DFT results

orthorhombic Ta₃Al(110) (Cmcm) by DFT (r2SCAN) (remark: on (110), N next to Al and Ta, H to Ta) → adsorption energy ΔE_ads of NH₃ dissociated into neighboring fragments, calculated with r2SCAN -2.52 eV